Q: What does DFT (r2SCAN) give for the (001) surface of MgPt7Ge2 (I4/mmm) (ending in half a plane of Ge over 2 Pt)?
A: The averaged surface energy E_surf is 1.40 J/m² and the average isotropic surface stress (positive = tensile) is 2.8 N/m.